Calculated properties

| formula | symmetry | theory | result |
|---|---|---|---|
| švenekite (calcium dihydrogen arsenate) | - | DFT (r2SCAN) | volume of the conventional unit cell 325.8 Å³; number of atoms in the cell 30; volume per atom 10.86 Å³ |
| TaNb$_{2}$V$_{2}$N$_{5}$ | R3m | DFT (PBE) | volume of the unit cell (hexagonal axes) 299.7 Å³; number of atoms in the cell 30 |
| Cs2IrCl4F2 | C2/m | r2SCAN+rVV10 | unit cell volume 461.9 Å³; number of formula units Z 2 |
| CuPt$_{4}$ | Fmmm | DFT (PBEsol) | unit cell volume (20 atoms) 286.4 Å³; volume per atom 14.32 Å³ |